Within r2SCAN+SOC, holes in Bi2Se2S (space group Immm) (remark: The undoped crystal's own electrons and holes change the coefficient by 10 μV/K or more up to 10¹⁹ per cm³ at 300 K, up to 10²⁰ at 600 K and up to 10²⁰ at 900 K, and the second set's often at heavier doping and lower temperature too. Those values, of which some even have their sign reversed, hang on the gap, and on giving electrons and holes the same relaxation time. r2SCAN usually makes a gap too narrow. HSE06 gives these bands a gap of 0.10 eV) is found to have a peak τ-scaled power factor σS²/τ at room temperature under the constraint abs(S) ≥ 100 μV K⁻¹ of 21 ×10¹⁰ W/(m K² s).
InNaO (space group C2/m) was studied in optB86b-vdW, where its formation energy per atom equals -1.2 eV/atom.
Ni12Hf2P7 (space group P-6) was studied in r²SCAN, where its unscreened plasma energy of the conduction electrons equals 1.65 eV, its unscreened plasma energy (minimum over polarisation directions) equals 1.32 eV, its lowest volume plasmon energy E_p equals 21.78 eV, its solar energy absorption of an opaque layer equals 46 %, its visible transmittance T_vis at a film thickness of 10 nm equals 31 % and its hyperbolic window width equals 0.00 eV.
B7NAs6 (space group I-4m2) was studied in r²SCAN, where its orientationally averaged effective hole mass (harmonic average) equals 0.253 m₀.